Simulation summary

When BaMgCdGe2 (F222) is calculated with LDA, the volume of the conventional unit cell is 469.2 Å³ and the number of formula units Z is 4.

When monoclinic SSe8 (C2) is calculated with r²SCAN+rVV10, the volume of the conventional unit cell is 480.4 Å³ and the number of atoms in the cell is 18.

When SrTaNb2O6 (Amm2) is calculated with LDA, the volume of the conventional unit cell (Z = 2) is 245.9 Å³.

We ran r2SCAN on monoclinic Ga2O7Si2 (C2/m) and found that its volume of the conventional unit cell (22 atoms) is 228.6 Å³.

We ran r²SCAN+U on triclinic B4Fe5O12 (P-1) and found that its volume of the conventional unit cell (21 atoms) is 208.5 Å³.

When orthorhombic Cd6SSe6Sn2Te (Imm2) is calculated with PET-OMat-S (machine-learned potential), the volume of the conventional unit cell is 801.5 Å³, the number of formula units Z is 2 and the volume per atom is 25.05 Å³.

We ran vdW-DF3-opt1 on Ta3Au2 (I4/mmm) and found that its volume of the conventional unit cell (Z = 2) is 173.5 Å³ and its volume per atom is 17.35 Å³.

When Sc4SbAs3O12 (R3m) is calculated with HSE06, the volume of the conventional unit cell (hexagonal axes) is 878.1 Å³ and the number of formula units Z is 3.

When monoclinic NbSnS4 (niobium tin sulfide) (P2/m) is calculated with PBE+D3(BJ), the volume of the conventional unit cell (Z = 1) is 126.7 Å³.

When tetragonal intermetallic PdInSn4 (P4/mmm) is calculated with PET-OMAD-S (machine-learned potential), the volume of the conventional unit cell is 155.1 Å³ and the number of formula units Z is 1.

We ran r²SCAN+rVV10 on KGe3As3 (Pnma) and found that its volume of the conventional unit cell (28 atoms) is 709.2 Å³.

When orthorhombic B5N3Sb2 (Imm2) is calculated with PET-OMAD-S (machine-learned potential), the volume of the conventional unit cell is 219.5 Å³, the number of formula units Z is 2 and the volume per atom is 10.97 Å³.

We ran r2SCAN on Sr3CaSn2O8 (Amm2) and found that its volume of the conventional unit cell is 409.9 Å³ and its number of formula units Z is 2.

When D019 Co3W (P63/mmc) is calculated with HSEsol (remark: doubtful), the volume of the conventional unit cell is 89.52 Å³ and the number of formula units Z is 2.

When monoclinic ordered Hf0.5Zr0.5WC2 (P2/m) is calculated with r2SCAN, the volume of the conventional unit cell is 90.97 Å³ and the number of atoms in the cell is 8.

When hexagonal CaIn2P2 (calcium indium phosphide) (P63/mmc) is calculated with r²SCAN+rVV10, the volume of the conventional unit cell (10 atoms) is 245.1 Å³.